Computed values

Within HISS, Cd2HgMg2S5 (R3m) is found to have a unit-cell volume (hexagonal axes) of 723.8 Å³ and a number of formula units Z of 3.